{"compound": "FHS", "space_group": "P2_12_12_1", "method": "PBEsol+D3(BJ)", "remark": "doubtful: it relaxed to a cell whose proportions differ from the given one's by over 8%", "unit-cell volume [Å³]": 129.8, "number of formula units Z": 4}